DFT results

Cs₄RbBr₅ (cesium rubidium bromide) [No. 139] | r2SCAN+rVV10 | E_hull: 40 meV atom⁻¹ | cohesive energy per atom: 3.14 eV per atom | crystallographic density Dx: 3.68 g/cm³
antipolar orthorhombic ZrO₂ | r2SCAN | E_hull: 9 meV atom⁻¹ | cohesive energy per atom: 7.52 eV per atom | crystallographic density Dx: 5.77 g/cm³; vs experiment: ZrO2 (monoclinic, P21/c): density = 5.7 g/cm³ (given as specific gravity); ZrO2 (phase not stated): cohesive energy = 7.573 eV per atom (heats of formation)
RbLiCoCl4 [P21/m] | r2SCAN+U+rVV10 | E_hull: 51 meV atom⁻¹ | crystallographic density Dx: 2.81 g/cm³
Cs₃Rb₃ZnCoO₅ [No. 8] | r2SCAN+U | E_hull: 7 meV atom⁻¹ | crystallographic density Dx: 4.62 g/cm³
KCd₂Cl₅ (potassium cadmium chloride) [No. 63] | r2SCAN+rVV10 | E_hull: 36 meV atom⁻¹ | cohesive energy per atom: 2.90 eV per atom | crystallographic density Dx: 3.56 g/cm³
C6H15N3O9 [P21] | r2SCAN+rVV10 | E_hull: 260 meV atom⁻¹ | cohesive energy per atom: 4.29 eV per atom | crystallographic density Dx: 1.73 g/cm³
Rb₂ZnCl₄ (rubidium zinc chloride) [No. 62] | r2SCAN+rVV10 | E_hull: 0.0 meV atom⁻¹ | cohesive energy per atom: 3.22 eV per atom | crystallographic density Dx: 3.07 g/cm³
MgTiRhIn [F-43m] | r2SCAN | E_hull: 74 meV atom⁻¹ | cohesive energy per atom: 4.01 eV per atom | crystallographic density Dx: 7.25 g/cm³
Co₃O₂(BO₃) [No. 55] | r2SCAN+U | E_hull: 27 meV atom⁻¹ | crystallographic density Dx: 5.36 g/cm³
Na₃Ca₃AlP₄ (sodium calcium aluminum phosphide) [No. 186] | r2SCAN | E_hull: 0.0 meV atom⁻¹ | cohesive energy per atom: 3.45 eV per atom | crystallographic density Dx: 2.21 g/cm³; vs experiment: Na3Ca3AlP4 (phase not stated): density = 2.21 g/cm³ (200 K, hexagonal, X-ray density)
C22H18N2O4 [P-1] | r2SCAN+rVV10 | E_hull: 192 meV atom⁻¹ | cohesive energy per atom: 5.24 eV per atom | crystallographic density Dx: 1.45 g/cm³
RbAgPuCl₅ (rubidium silver plutonium chloride) [No. 15] | r2SCAN+rVV10 | E_hull: 76 meV atom⁻¹ | cohesive energy per atom: 3.74 eV per atom | crystallographic density Dx: 4.14 g/cm³ | formation enthalpy with spin-orbit coupling: -1.940 eV per atom
Ba2NpTiO6 [Fm-3m] | r2SCAN | E_hull: 13 meV atom⁻¹ | cohesive energy per atom: 6.42 eV per atom | crystallographic density Dx: 7.34 g/cm³ | formation enthalpy with spin-orbit coupling: -3.411 eV per atom
CsTlCaBr₆ (cesium thallium calcium bromide) [No. 149] | r2SCAN+rVV10 | E_hull: 49 meV atom⁻¹ | cohesive energy per atom: 3.05 eV per atom | crystallographic density Dx: 3.92 g/cm³ | formation enthalpy with spin-orbit coupling: -1.461 eV per atom
Y₂IrO₆ (yttrium iridium oxide) [No. 136] | r2SCAN | E_hull: 74 meV atom⁻¹ | cohesive energy per atom: 6.03 eV per atom | crystallographic density Dx: 6.38 g/cm³ | formation enthalpy with spin-orbit coupling: -2.443 eV per atom
K₂Li(NH₂)₃ [No. 84] | r2SCAN | E_hull: 2 meV atom⁻¹ | cohesive energy per atom: 3.12 eV per atom | crystallographic density Dx: 1.62 g/cm³
MgPaSbO₆ [No. 163] | r2SCAN | E_hull: 17 meV atom⁻¹ | cohesive energy per atom: 5.87 eV per atom | crystallographic density Dx: 7.04 g/cm³ | formation enthalpy with spin-orbit coupling: -2.802 eV per atom
RuBr₄F₆ [No. 14] | r2SCAN+rVV10 | E_hull: 0.0 meV atom⁻¹ | cohesive energy per atom: 2.86 eV per atom | crystallographic density Dx: 4.18 g/cm³
FrKSnS₃ (francium potassium tin sulfide) [No. 12] | r2SCAN+rVV10 | E_hull: 0.0 meV atom⁻¹ | crystallographic density Dx: 3.99 g/cm³ | formation enthalpy with spin-orbit coupling: -1.108 eV per atom
SnS [Cmcm] | r2SCAN+rVV10 | E_hull: 112 meV atom⁻¹ | cohesive energy per atom: 3.68 eV per atom | crystallographic density Dx: 4.17 g/cm³ | formation enthalpy with spin-orbit coupling: -0.401 eV per atom; vs experiment: SnS (Pnma): cohesive energy = 682 kJ/mol, or 3.53 eV per atom (heats of formation), density = 5.27 g/cm³; SnS (herzenbergite, Pnma): formation enthalpy = -0.52 eV/atom
NaTl4I5 [Immm] | r2SCAN+rVV10 | E_hull: 24 meV atom⁻¹ | cohesive energy per atom: 2.63 eV per atom | crystallographic density Dx: 6.09 g/cm³ | formation enthalpy with spin-orbit coupling: -0.781 eV per atom
C₂₄H₃₄O₁₄ [No. 2] | r2SCAN+rVV10 | E_hull: 124 meV atom⁻¹ | cohesive energy per atom: 4.75 eV per atom | crystallographic density Dx: 1.46 g/cm³
BaPdPuS₃ (barium palladium plutonium sulfide) [No. 11] | r2SCAN | E_hull: 0.0 meV atom⁻¹ | cohesive energy per atom: 4.86 eV per atom | crystallographic density Dx: 6.85 g/cm³ | formation enthalpy with spin-orbit coupling: -1.823 eV per atom
Ca2MgWO6 [I4/m] | r2SCAN | E_hull: 33 meV atom⁻¹ | cohesive energy per atom: 6.07 eV per atom | crystallographic density Dx: 5.51 g/cm³ | formation enthalpy with spin-orbit coupling: -2.975 eV per atom